Computed values

| Formula | Space group | Theory | Result |
|---|---|---|---|
| Hf(CN2)2 | P2/m | r²SCAN+D4 | conventional cell volume 107.0 Å³; number of formula units Z 1 |
| Hg3Al3Sb3SO2 | Cm, #8 | HSE06 | conventional cell volume 652.4 Å³; number of formula units Z 2 |
| Nb2PtTe6 | C2/m | vdW-DF-cx | conventional cell volume (18 atoms) 469.6 Å³ |
| RbNaYCl5 | C2/c, #15 | r²SCAN+rVV10 | conventional cell volume (Z = 4) 987.5 Å³; volume per atom 30.86 Å³ |
| Cs2ScAlTe4 | C2, #5 | r2SCAN | conventional cell volume 701.4 Å³; number of formula units Z 2 |
| Hf2ZrTiSe8 | P2/m | HSE06+D3 | conventional cell volume 297.7 Å³; number of atoms in the cell 12 |
| LuMn6Al6 | Imm2 | r2SCAN | conventional cell volume 398.3 Å³; number of formula units Z 2; volume per atom 15.32 Å³ |
| Ta3SiBi2 | P1, #1 | r²SCAN+rVV10 | conventional cell volume 1803 Å³; number of atoms in the cell 78; volume per atom 23.12 Å³ |
| NiAs-type BaO | P6_3/mmc, #194 | r²SCAN+rVV10 | conventional cell volume 80.88 Å³; number of formula units Z 2 |
| LuFe2Al10 | Cmcm, #63 | PBE | conventional cell volume 803.9 Å³; number of formula units Z 4 |
| SnS2 | P4_2/nmc, #137 | PET-OMat-S+D3(BJ) (machine-learned potential) | conventional cell volume (Z = 2) 151.4 Å³ |
| LiHf2 | P-3m1, #164 | r²SCAN+rVV10 | conventional cell volume (18 atoms) 394.9 Å³; volume per atom 21.94 Å³ |